{"compound": "MgZn4Te5", "space_group": "R3m", "system": "light: 520, lifetime: 1, gap: HSE06, bands: semilocal", "method": "AMSET (on r²SCAN's bands)", "electron mobility in the cell [cm² V⁻¹ s⁻¹]": 570.9, "hole mobility in the cell [cm² V⁻¹ s⁻¹]": 68.8}
{"compound": "27R-SiC", "space_group": "R3m", "method": "AMSET (on r²SCAN's bands)", "electron mobility in the cell [cm² V⁻¹ s⁻¹]": 1547.9, "hole mobility in the cell [cm² V⁻¹ s⁻¹]": 336.3}
{"compound": "monoclinic LaSiTe3", "space_group": "P21/c", "system": "light: 520, lifetime: 1, gap: G0W0, bands: semilocal", "method": "AMSET (on r²SCAN's bands)", "electron mobility in the cell [cm² V⁻¹ s⁻¹]": 12.9, "hole mobility in the cell [cm² V⁻¹ s⁻¹]": 27.9}